- Mg1 Ni7 Sb2 (I4/mmm): r2SCAN conventional cell volume 280.0 Å³, number of formula units Z 2